Simulation summary

[r2SCAN meta-GGA] Y2Ni4AlGe3 (#115): volume-normalized absorption cross section of a small nanosphere in water (400–700 nm) = 22 μm²/μm³, volume-normalized absorption cross section of a small nanosphere in water (700–1350 nm) = 7.4 μm²/μm³
[r2SCAN+rVV10] SrGa2Sb2 (#166): volume-normalized absorption cross section of a small nanosphere in water (400–700 nm) = 7.6 μm²/μm³, volume-normalized absorption cross section of a small nanosphere in water (700–1350 nm) = 1.2 μm²/μm³
[r2SCAN+rVV10] C20H20F6O4PS12 (#2): volume-normalized absorption cross section of a small nanosphere in water (400–700 nm) = 2.7 μm²/μm³, volume-normalized absorption cross section of a small nanosphere in water (700–1350 nm) = 1.6 μm²/μm³
[r2SCAN meta-GGA] La2NiGe3 (#25): volume-normalized absorption cross section of a small nanosphere in water (400–700 nm) = 15 μm²/μm³, volume-normalized absorption cross section of a small nanosphere in water (700–1350 nm) = 5.0 μm²/μm³